HSE06 with spin–orbit coupling run on CaGe2HfO7 (space group C2, no. 5), electrons in the conduction band finished: maximum power factor divided by relaxation time at room temperature = 2.8 ×10¹⁰ W/(m K² s), maximum power factor divided by relaxation time at 600 K = 7.6 ×10¹⁰ W/(m K² s), maximum power factor divided by relaxation time at 900 K = 14 ×10¹⁰ W/(m K² s)
r2SCAN with spin–orbit coupling run on Ag2HgSiS4 (space group I-42m), holes (remark: The undoped crystal's own electrons and holes change the coefficient by 10 μV/K or more up to 10¹⁹ per cm³ at 900 K, and the second set's often at heavier doping and lower temperature too. Those values hang on the gap, and on giving electrons and holes the same relaxation time. r2SCAN usually makes a gap too narrow. HSE06 gives these bands a gap of 1.53 eV) finished: maximum power factor divided by relaxation time at room temperature = 9.8 ×10¹⁰ W/(m K² s), maximum power factor divided by relaxation time at 600 K = 25 ×10¹⁰ W/(m K² s), maximum power factor divided by relaxation time at 900 K = 38 ×10¹⁰ W/(m K² s)
HSE06 with spin–orbit coupling run on CuLaSe2 (space group P2_1/c, no. 14), positive charge carriers (holes) finished: highest power factor normalised by the relaxation time at room temperature with a Seebeck coefficient of magnitude no less than 100 microvolts per K = 3.0 ×10¹⁰ W/(m K² s), highest power factor normalised by the relaxation time at 600 K with a Seebeck coefficient of magnitude no less than 100 microvolts per K = 12 ×10¹⁰ W/(m K² s)
r2SCAN with spin–orbit coupling run on Cu3PS2Se2 (space group Pmn2_1, no. 31), electrons in the conduction band (remark: The undoped crystal's own electrons and holes change the coefficient by 10 μV/K or more up to 10¹⁹ per cm³ at 900 K, and the second set's often at heavier doping and lower temperature too. Those values hang on the gap, and on giving electrons and holes the same relaxation time. r2SCAN usually makes a gap too narrow. HSE06 gives these bands a gap of 1.56 eV) finished: maximum power factor divided by relaxation time at room temperature = 16 ×10¹⁰ W/(m K² s), maximum power factor divided by relaxation time at 600 K = 34 ×10¹⁰ W/(m K² s), maximum power factor divided by relaxation time at 900 K = 45 ×10¹⁰ W/(m K² s)
r2SCAN with spin–orbit coupling run on Au3S3Sb (space group R3c, no. 161), positive charge carriers (holes) finished: highest power factor normalised by the relaxation time at room temperature with a Seebeck coefficient of magnitude no less than 100 microvolts per K = 3.2 ×10¹⁰ W/(m K² s)
HSE06 with spin–orbit coupling run on wurtzite BeS (space group P63mc), holes finished: highest power factor normalised by the relaxation time at room temperature with a Seebeck coefficient of magnitude no less than 100 microvolts per K = 7.5 ×10¹⁰ W/(m K² s), highest power factor normalised by the relaxation time at 600 K with a Seebeck coefficient of magnitude no less than 100 microvolts per K = 27 ×10¹⁰ W/(m K² s)
r2SCAN with spin–orbit coupling run on AuGeAs (space group C2), holes (remark: The undoped crystal's own electrons and holes change the coefficient by 10 μV/K or more up to 10¹⁹ per cm³ at 600 K and up to 10²⁰ at 900 K, and the second set's often at heavier doping and lower temperature too. Those values hang on the gap, and on giving electrons and holes the same relaxation time. r2SCAN usually makes a gap too narrow. HSE06 gives these bands a gap of 0.46 eV) finished: maximum power factor divided by relaxation time at room temperature = 16 ×10¹⁰ W/(m K² s), maximum power factor divided by relaxation time at 600 K = 53 ×10¹⁰ W/(m K² s), maximum power factor divided by relaxation time at 900 K = 96 ×10¹⁰ W/(m K² s)
HSE06 with spin–orbit coupling run on InAsS (space group P21/m), electrons finished: maximum power factor divided by relaxation time at room temperature = 18 ×10¹⁰ W/(m K² s), maximum power factor divided by relaxation time at 600 K = 61 ×10¹⁰ W/(m K² s), maximum power factor divided by relaxation time at 900 K = 110 ×10¹⁰ W/(m K² s)
r2SCAN with spin–orbit coupling run on B2CaO6Sr2 (space group C2/m, no. 12), positive charge carriers (holes) finished: maximum power factor divided by relaxation time at room temperature = 10 ×10¹⁰ W/(m K² s), maximum power factor divided by relaxation time at 600 K = 21 ×10¹⁰ W/(m K² s), maximum power factor divided by relaxation time at 900 K = 29 ×10¹⁰ W/(m K² s)
HSE06 with spin–orbit coupling run on As2CaGa2 (space group R-3m, no. 166), positive charge carriers (holes) finished: maximum power factor divided by relaxation time at room temperature = 2.2 ×10¹⁰ W/(m K² s), maximum power factor divided by relaxation time at 600 K = 5.9 ×10¹⁰ W/(m K² s), maximum power factor divided by relaxation time at 900 K = 11 ×10¹⁰ W/(m K² s)
HSE06 with spin–orbit coupling run on Ag2BeS4Si (space group I-4, no. 82), electrons in the conduction band finished: maximum power factor divided by relaxation time at room temperature = 3.2 ×10¹⁰ W/(m K² s), maximum power factor divided by relaxation time at 600 K = 16 ×10¹⁰ W/(m K² s), maximum power factor divided by relaxation time at 900 K = 38 ×10¹⁰ W/(m K² s)
HSE06 with spin–orbit coupling run on C2O6SrZn (space group R-3, no. 148), positive charge carriers (holes) finished: maximum power factor divided by relaxation time at room temperature = 21 ×10¹⁰ W/(m K² s), maximum power factor divided by relaxation time at 600 K = 29 ×10¹⁰ W/(m K² s), maximum power factor divided by relaxation time at 900 K = 33 ×10¹⁰ W/(m K² s)
r2SCAN with spin–orbit coupling run on Sc2Se4Zn (space group Fd-3m, no. 227), positive charge carriers (holes) (remark: The undoped crystal's own electrons and holes change the coefficient by 10 μV/K or more up to 10¹⁸ per cm³ at 600 K and up to 10¹⁹ at 900 K, and the second set's often at heavier doping and lower temperature too. Those values, of which some even have their sign reversed, hang on the gap, and on giving electrons and holes the same relaxation time. r2SCAN usually makes a gap too narrow. HSE06 gives these bands a gap of 0.85 eV) finished: maximum power factor divided by relaxation time at room temperature = 5.5 ×10¹⁰ W/(m K² s), maximum power factor divided by relaxation time at 600 K = 15 ×10¹⁰ W/(m K² s), maximum power factor divided by relaxation time at 900 K = 29 ×10¹⁰ W/(m K² s)
HSE06 with spin–orbit coupling run on tetradymite-type Sb2Te2Se (space group R-3m), holes finished: highest power factor normalised by the relaxation time at room temperature with a Seebeck coefficient of magnitude no less than 100 microvolts per K = 19 ×10¹⁰ W/(m K² s)
HSE06 with spin–orbit coupling run on skutterudite iridium triantimonide, electrons in the conduction band finished: maximum power factor divided by relaxation time at room temperature = 18 ×10¹⁰ W/(m K² s), maximum power factor divided by relaxation time at 600 K = 33 ×10¹⁰ W/(m K² s), maximum power factor divided by relaxation time at 900 K = 49 ×10¹⁰ W/(m K² s)
r2SCAN with spin–orbit coupling run on ordered In0.5Al0.5BO3 (space group R-3, no. 148), positive charge carriers (holes) finished: maximum power factor divided by relaxation time at room temperature = 33 ×10¹⁰ W/(m K² s), maximum power factor divided by relaxation time at 600 K = 51 ×10¹⁰ W/(m K² s), maximum power factor divided by relaxation time at 900 K = 55 ×10¹⁰ W/(m K² s)
r2SCAN with spin–orbit coupling run on CaF7V (space group P2_1/m, no. 11), electrons in the conduction band (remark: The electrons are so heavy that they may hop rather than move in bands, which the calculation assumes) finished: maximum power factor divided by relaxation time at room temperature = 6.9 ×10¹⁰ W/(m K² s), maximum power factor divided by relaxation time at 600 K = 5.7 ×10¹⁰ W/(m K² s), maximum power factor divided by relaxation time at 900 K = 4.3 ×10¹⁰ W/(m K² s)
HSE06 with spin–orbit coupling run on Sr2Sb2O2Se3 (space group C2/m), holes finished: maximum power factor divided by relaxation time at room temperature = 7.4 ×10¹⁰ W/(m K² s), maximum power factor divided by relaxation time at 600 K = 25 ×10¹⁰ W/(m K² s), maximum power factor divided by relaxation time at 900 K = 45 ×10¹⁰ W/(m K² s)
r2SCAN with spin–orbit coupling run on PbPdF4 (space group I4/mcm), electrons (remark: The undoped crystal's own electrons and holes change the coefficient by 10 μV/K or more up to 10¹⁸ per cm³ at 900 K, and the second set's often at heavier doping and lower temperature too. Those values hang on the gap, and on giving electrons and holes the same relaxation time. r2SCAN usually makes a gap too narrow. HSE06 gives these bands a gap of 2.87 eV) finished: maximum power factor divided by relaxation time at room temperature = 5.6 ×10¹⁰ W/(m K² s), maximum power factor divided by relaxation time at 600 K = 17 ×10¹⁰ W/(m K² s), maximum power factor divided by relaxation time at 900 K = 28 ×10¹⁰ W/(m K² s)
HSE06 with spin–orbit coupling run on AuK2P (space group Cmcm, no. 63), electrons in the conduction band finished: highest power factor normalised by the relaxation time at room temperature with a Seebeck coefficient of magnitude no less than 100 microvolts per K = 3.6 ×10¹⁰ W/(m K² s), highest power factor normalised by the relaxation time at 600 K with a Seebeck coefficient of magnitude no less than 100 microvolts per K = 11 ×10¹⁰ W/(m K² s), highest power factor normalised by the relaxation time at 900 K with a Seebeck coefficient of magnitude no less than 100 microvolts per K = 27 ×10¹⁰ W/(m K² s)
r2SCAN with spin–orbit coupling run on rock-salt calcium sulfide (space group Fm-3m, no. 225), positive charge carriers (holes) finished: maximum power factor divided by relaxation time at room temperature = 9.3 ×10¹⁰ W/(m K² s), maximum power factor divided by relaxation time at 600 K = 29 ×10¹⁰ W/(m K² s), maximum power factor divided by relaxation time at 900 K = 53 ×10¹⁰ W/(m K² s)
HSE06 with spin–orbit coupling run on Sb2Se2S (space group R3m), holes finished: maximum power factor divided by relaxation time at room temperature = 24 ×10¹⁰ W/(m K² s), maximum power factor divided by relaxation time at 600 K = 55 ×10¹⁰ W/(m K² s), maximum power factor divided by relaxation time at 900 K = 81 ×10¹⁰ W/(m K² s)
r2SCAN with spin–orbit coupling run on SSe2Y2 (space group Cmcm, no. 63), electrons in the conduction band (remark: The undoped crystal's own electrons and holes change the coefficient by 10 μV/K or more up to 10¹⁸ per cm³ at 900 K, and the second set's often at heavier doping and lower temperature too. Those values hang on the gap, and on giving electrons and holes the same relaxation time. r2SCAN usually makes a gap too narrow. HSE06 gives these bands a gap of 1.27 eV) finished: maximum power factor divided by relaxation time at room temperature = 3.2 ×10¹⁰ W/(m K² s), maximum power factor divided by relaxation time at 600 K = 9.1 ×10¹⁰ W/(m K² s), maximum power factor divided by relaxation time at 900 K = 17 ×10¹⁰ W/(m K² s)
r2SCAN with spin–orbit coupling run on alpha-tin telluride, positive charge carriers (holes) (remark: The undoped crystal's own electrons and holes change the coefficient by 10 μV/K or more up to 10¹⁸ per cm³ at 300 K, up to 10¹⁹ at 600 K and up to 10²⁰ at 900 K, and the second set's often at heavier doping and lower temperature too. Those values hang on the gap, and on giving electrons and holes the same relaxation time. r2SCAN usually makes a gap too narrow. HSE06 gives these bands a gap of 0.23 eV) finished: maximum power factor divided by relaxation time at room temperature = 30 ×10¹⁰ W/(m K² s), maximum power factor divided by relaxation time at 600 K = 90 ×10¹⁰ W/(m K² s), maximum power factor divided by relaxation time at 900 K = 150 ×10¹⁰ W/(m K² s)